Computed values

compound	space group	system	functional	result
Nb2Pt9Ga	No. 123	-	r2SCAN meta-GGA	reflectivity for light of wavelength 450 nm 62 %; reflectivity for light of wavelength 550 nm 58 %; reflectivity for light of wavelength 633 nm 57 %; reflectivity for light of wavelength 650 nm 57 %
Zr2AlN MAX phase	-	-	r²SCAN+rVV10	formation energy from the elements -1.24 eV atom⁻¹
Ba3Ag2In4	C2/m	-	r2SCAN meta-GGA	σ_abs/V for a small spherical nanoparticle in water at λ = 400–700 nm 22 μm²/μm³; σ_abs/V for a small spherical nanoparticle in water at λ = 700–1350 nm 6.5 μm²/μm³
Ba2P2Se6	No. 14	Br replacing Se, 4e (0.33, 0.52, 0.26), under optimal growth conditions for forming this defect	r²SCAN+rVV10 with HSE06 band edges	E_f(q = +1, EF = E_VBM) -0.12 eV; E_f(q = 0, EF = E_VBM) 1.29 eV; E_f(q = -1, EF = E_VBM) 2.88 eV